With r2SCAN, we obtain for monoclinic LiCuRu2O6 (space group No. 8) an average volume per atom of 13.9 Å³/atom. With r2SCAN+rVV10 with HSE06 band edges, we obtain for an interstitial H atom in monoclinic hafnium triselenide (HfSe3) (space group No. 11) (growth conditions most conducive to defect formation) a defect formation energy at the valence band maximum (q = +1) of 1.23 eV, a defect formation energy at the valence band maximum (q = 0) of 1.79 eV and a defect formation energy at the valence band maximum (q = -1) of 2.94 eV. With PBEsol, we obtain for Ca2CdTe3 (space group P-3m1) a wavenumber of the lowest-lying optical phonon at the Brillouin zone centre (negative if imaginary) of 56.26 cm^-1, a one-third of the trace of the high-frequency dielectric tensor of 8.604 and a zero-frequency electronic refractive index (directional average) of 2.933. With r2SCAN+U, we obtain for orthorhombic manganese(II) sulfate (MnSO4) (space group No. 62) an average Bader volume of Mn of 10.5 Å^3, an average Bader volume of S of 3.5 Å^3 and an average Bader volume of O of 15.0 Å^3. Calculations on beta-La2WO6 (T = 300 K) with r2SCAN yield a lattice component of thermal conductivity (κ_l) of 0.86 W/(m K), a κ_L (isotopically pure) of 0.87 W/(m K), a lattice thermal conductivity including grain-boundary scattering (100 nm grains) of 0.83 W/(m K), a lattice contribution to the thermal diffusivity of 0.36 mm²/s, a volumetric heat capacity at constant volume of 2.36 MJ/(m³ K) and a heat-capacity-weighted anharmonic phonon linewidth as a percentage of frequency of 4.5. Calculations on orthorhombic Cs4H3Br (space group No. 47) with LDA yield an E_f of -0.69 eV/atom. Calculations on monoclinic EuGa2O(BO3)2 (space group No. 5) with r2SCAN yield a resistivity–mean free path product along the worst axis of 607 ×10⁻¹⁶ Ω m² and a transport spin polarization P_t of 1 %. With r2SCAN shifted to the HSE06 gap, we obtain for Sr2MgWO6 (space group C2/m) a photon energy at which the direct absorption coefficient reaches 1 μm⁻¹ of 4.73 eV, a calculated absorption edge offset above E_g of 0.25 eV, a photon energy at which the direct absorption coefficient reaches 10 μm⁻¹ of 5.07 eV, a linear absorption coefficient (direct transitions, 589 nm) of 0.00 per μm and an ideal PCE at 0.5 μm absorber thickness (direct transitions only) of 0.0 %. With HSE06, we obtain for an interstitial Ag atom in alpha-gallium nitride (remark: further charges may be stable) a donor ionization energy (0/+1) of 0.03 eV. With r2SCAN, we obtain for cubic ruthenium ditelluride a one-dimensional root-mean-square displacement of ruthenium at 0 K of 3.1 pm, a one-dimensional root-mean-square displacement of ruthenium at 300 K of 5.6 pm, a one-dimensional root-mean-square displacement of tellurium at 0 K of 3.1 pm and a one-dimensional root-mean-square displacement of tellurium at 300 K of 6.0 pm. Calculations on the (001) surface of Pb2PdCl6 (space group P21/c) (16.1 Å film) with r2SCAN yield a γ_surf of 0.18 J m-2. Measurements on BaS (cubic, Fm-3m) find a surface electron affinity of 0.84 eV (800 K). Calculations on a (211) slab of cubic barium sulfide (BaS) (space group No. 221) (terminated by BaS over BaS, from the bulk band edges) with r2SCAN+rVV10 yield a CBM depth below vacuum of 2.46 eV.